DFT results

## ZrIrPt (Pnma)
r2SCAN results
formation energy: -0.92 eV/atom

## AuAlOSe (Pmm2)
MACE-MPA-0 (machine-learned potential) results
remark: doubtful: it includes the strain energy of another functional's geometry
formation energy: -0.92 eV/atom